Simulation summary

Formula, Space group, Method, Unit cell volume [Å³], Number of atoms in the cell
distorted 1T-NbTe2, -, r2SCAN+D3(BJ), 475.1, 18
La3CoPt, P21/c, DFT-r2SCAN, 525.8, 20